Calculated properties

compound & space group & system & method & remark & result & observed \\
\hline
NpH3 (neptunium hydride) & P-3m1 & - & DFT (LDA) & - & net spin moment 0.00 μ_B/atom & - \\
SrMo6S8 (strontium molybdenum sulfide) & R-3 & - & DFT-r2SCAN & - & electronic DOS at the Fermi energy 0.37 per eV per atom & - \\
CrWB4 (chromium tungsten boride) & P6/mmm & - & DFT (LDA) & - & near-Fermi-level density of states (DOS, window half-width ≈ 0.4 eV) 0.603 states/eV per atom; degree of spin polarisation around EF 24.16 %; largest atomic spin magnetic moment 0.876 μB & - \\
CeGdO2Te & I4mm & - & DFT-HSE06 & - & calculated electronic band gap 2.40 eV & - \\
Ti3Si2 (titanium silicide) & P4/mbm & - & DFT-r2SCAN & - & phonon energy ħω below which 50% of the resistivity ρ(77 K) arises 22 meV & - \\
Sr2BiPtO6 & C2/m & - & DFT-r2SCAN & - & abs(m_spin) on Pt (SOC) 0.35 μB & - \\
La2AuSb (lanthanum gold antimonide) & Cmcm & - & r2SCAN+rVV10 & - & ρλ product along the least favorable axis 109 ×10⁻¹⁶ Ω m² & - \\
MgAl2O4(100)/Au(100) stack & - & - & r2SCAN+rVV10 & an idealized interface; this method failed its lab check & clamped-ion inverse interface capacitance 1.2 m²/F; interface contribution to EOT (frozen ions) 0.4 angstrom & - \\
La3PdGe3 & Imm2 & - & DFT-r2SCAN & - & average Bader charge of La 1.40 e; average Bader charge of Pd -0.97 e; average Bader charge of Ge -1.08 e & - \\
Ba3CaO4 & Amm2 & - & r2SCAN + SOC & - & energy separation of the spin-split valence bands 0.00 meV; conduction-band spin splitting 0.00 meV & - \\
CsRbK2I4 & P2/m & - & DFT-r2SCAN & - & atomic volume 49.6 A^3/atom & - \\
zinc-blende CdSe & - & - & r2SCANh & - & calculated Eg (direct) 1.56 eV & band gap 1.7 eV (sphalerite, 300 K, direct) \\
W(111)/1L-MoS2 junction & - & - & r2SCAN+rVV10 & the sheet didn't stay whole & work of separation without relaxation 2.511 J m-2; interfacial spacing 1.777 angstrom; WF of the contact 4.232 eV; E_vac(with sheet) − E_vac(without sheet) 0.640 eV & - \\
Ca2ThH8 (calcium thorium hydride) & Immm & - & DFT-r2SCAN & - & convex hull distance ΔE_hull 0.0 meV per atom; cohesion energy 3.26 eV atom⁻¹; density ρ 4.56 g/cm³; formation energy with SOC -0.643 eV atom⁻¹ & - \\
CsKPuBr6 (cesium potassium plutonium bromide) & Cc & - & r2SCAN+U & - & Cs 5p electron count per atom (filled states) 6.0; cesium 5p band centre (filled states only, valence band top at zero) -6.51 eV; K 3p electron count per atom (filled states) 6.0; potassium 3p band centre (filled states only, valence band top at zero) -12.38 eV; Pu 6d electron count per atom (filled states) 2.3; Pu 5f electron count per atom (filled states) 4.9 & - \\
C8H17BrN2 & P2_1 & - & r2SCAN+rVV10 shifted to the HSE06 gap & - & long-wavelength refractive index 1.65; high-frequency relative permittivity 2.72; refractive index at a wavelength of 589 nm 1.67; static electronic birefringence 0.004; birefringence at 589 nm 0.004; constringence 52 & - \\
LiCdPS4 & I-4 & - & DFT-r2SCAN & - & average electron effective mass 1.40 mₑ & - \\
Fe2Pt5Ni3 intermetallic & C2/m & - & EAM (force field) & - & atomic volume 12.7 A^3/atom & - \\
BaSO3 & Pm & - & DFT-r2SCAN & - & calculated Eg (direct) 5.12 eV & - \\
Ag5Zn2 & C2/c & - & DFT-r2SCAN & - & Ag 4d electron count per atom (filled states) 9.9; barycentre of the filled part of the Ag 4d band referenced to the Fermi energy -5.06 eV; Zn 3d electron count per atom (filled states) 10; barycentre of the filled part of the Zn 3d band referenced to the Fermi energy -7.73 eV & - \\
YCuSe2 (yttrium copper selenide) & C2/m & Se monovacancy (VSe), on the 4i (0.38, 0, 0.71) site & DD-RSH-CAM & further charges may be stable & transition level (0/+2) above Ev 1.01 eV; transition level (0/+2) below Ec 1.24 eV & - \\
In2GaAlP4 & Cm & -3.6% biaxial strain in the (100) plane & DFT-r2SCAN & - & lowest zone-centre optic mode frequency (negative when imaginary) 58.68 cm-1; orientationally averaged electronic relative permittivity εr,∞ 8.842; long-wavelength index of refraction (isotropic average) 2.974 & - \\
amorphous Ti64Hf14Nb13Si9 oxide & - & - & r2SCAN+rVV10 & a learned potential made the glass & high-frequency dielectric constant 4.99; ε(0) 24.0 & - \\
CuRhSe4 (copper rhodium selenide) & C2/m & - & DFT-r2SCAN & - & atomic volume 19.7 A^3/atom & - \\